First-principles data

Rb2LiAlF6 (#225) by PBE0 → conventional cell volume 538.4 Å³, number of atoms in the cell 40, volume per atom 13.46 Å³
epsilon-FeSi-type nickel monosilicide by r²SCAN → conventional cell volume (Z = 4) 88.96 Å³
Mg5Au2P4 (#111) by GGA-PBE → conventional cell volume (11 atoms) 225.7 Å³, volume per atom 20.52 Å³
HgCd3SSe3 (Cm) by HSE → conventional cell volume 451.1 Å³, number of formula units Z 2
Mg6VMn3Fe5H30 (#1) by r²SCAN → conventional cell volume 318.6 Å³, number of atoms in the cell 45, volume per atom 7.080 Å³
Mn8V3CrIr4 (#221) by PET-OMat-S (machine-learned potential) → conventional cell volume 214.6 Å³, number of formula units Z 1
Ba2IrPdO6 (Fm-3m) by vdW-DF → conventional cell volume (40 atoms) 588.9 Å³
RbLiPt (P4/nmm) by r²SCAN → conventional cell volume (Z = 2) 151.0 Å³
cubic Y2O3 (Ia-3) by MS2 → conventional cell volume 1188 Å³, number of formula units Z 16
Rh2CoPtAl4 (P4/mmm) by r²SCAN → conventional cell volume 104.9 Å³, number of atoms in the cell 8
SrMg30ZnO32 (#123) by r²SCAN → conventional cell volume (Z = 1) 613.8 Å³
FeNiB2 (Amm2) by PET-OMat-S (machine-learned potential) → conventional cell volume 63.60 Å³, number of formula units Z 2
Fe3(BO3)2 (#58) by r2SCAN+U → conventional cell volume (Z = 2) 218.9 Å³, volume per atom 9.950 Å³
α-trigermanium tetranitride by r²SCAN → conventional cell volume (Z = 4) 347.1 Å³
zero-dimensional perovskite Cs4PbBr6 (R-3c) by r²SCAN → conventional cell volume (hexagonal axes) 2887 Å³, number of atoms in the cell 66
Ba2Pt2Au2BiAsP2 (#99) by GGA-PBEsol → conventional cell volume (10 atoms) 215.8 Å³
W2Co3PtNi2 (#25) by HSE → conventional cell volume 95.79 Å³, number of atoms in the cell 8
Ca2Cu2Zn (Immm) by HSE → conventional cell volume (Z = 2) 217.9 Å³, volume per atom 21.79 Å³
IrCuAl4 (#166) by GGA-PBE → conventional cell volume (hexagonal axes) 300.9 Å³, number of formula units Z 3
Co2B (I4/mcm) by SevenNet-l3i5 (machine-learned potential) → conventional cell volume 104.5 Å³, number of formula units Z 4
Zr4NiCo (#97) by HSE → conventional cell volume (Z = 2) 218.3 Å³, volume per atom 18.20 Å³
PtSeS (#156) by r2SCAN+rVV10 → conventional cell volume (3 atoms) 59.46 Å³, volume per atom 19.82 Å³
Pb2TiSnO6 (P4/mmm) by GGA-PBEsol → conventional cell volume 127.9 Å³, number of atoms in the cell 10
Pb3Sn2SeTe4 (I4mm) by PET-OMAD-S (machine-learned potential) → conventional cell volume (20 atoms) 630.5 Å³